First-principles data

trigonal NaLiH$_6$PtO$_6$ (space group P3, no. 143) | PBEsol (remark: doubtful: it includes the strain energy of another functional's geometry) | alloy formation enthalpy from the P$\bar{3}$ parent compounds Li$_2$H$_6$PtO$_6$ and Na$_2$H$_6$PtO$_6$: 12.13 meV per atom